r²SCAN gives Ni3SiY4 (Pmm2) a ρλ along the worst axis of 55.8 ×10⁻¹⁶ Ω m².
r²SCAN+rVV10 with HSE06 band edges predicts that an orthorhombic ZrPtGe(001) contact on wurtzite-kesterite Ag2ZnSiS4(010) (remark: this method failed a lab check: a barrier's change between two metals on one substrate) has a barrier height ΦBn of 1.42 eV and a barrier height ΦBp of 1.56 eV.
r²SCAN predicts that ScHf2N3 (P-3m1) has a Sc 3d orbital occupancy per atom of 1.5, a band center ε_3d − EF of occupied Sc states of -4.20 eV, a Hf 5d orbital occupancy per atom of 2.3, a band center ε_5d − EF of occupied Hf states of -4.82 eV, a N 2p orbital occupancy per atom of 4.2 and a band center ε_2p − EF of occupied N states of -5.38 eV.
r²SCAN + spin-orbit coupling predicts that ZnGeO3 (Amm2) has a spin splitting ΔEVB of 0.00 meV and a CB spin splitting of 0.00 meV.
r²SCAN+rVV10 gives CaLi2Te4Th (P2/m) a mean atomic volume of 29.9 Å^3/atom.
r²SCAN predicts that LaNiRuP2 (I-4m2) has a La 5d orbital occupancy per atom of 2.2, a band center ε_5d − EF of occupied La states of -2.85 eV, a La 4f orbital occupancy per atom of 0.2, a band center ε_4f − EF of occupied La states of -1.91 eV, a Ni 3d orbital occupancy per atom of 8.8 and a band center ε_3d − EF of occupied Ni states of -2.69 eV.
r²SCAN predicts that BCuIr (Fdd2) has an Im ε_inter at ħω = 0.5 eV of 61, an Im ε_inter at ħω = 0.75 eV of 42, an Im ε_inter at ħω = 1 eV of 38, an Im ε_inter at ħω = 1.25 eV of 27, an Im ε_inter at ħω = 1.5 eV of 20 and an Im ε_inter at ħω = 2 eV of 18.
r²SCAN gives Ba6Gd2O18W3 (R-3m) a mean atomic volume of 15.1 Å^3/atom.